DFT results

DFT (r2SCAN) gives B3O9RbZn4 (P2/c) a 2p orbital population per O atom (occupied states) of 5.2 and an oxygen 2p band centre (filled states only, valence band top at zero) of -3.30 eV.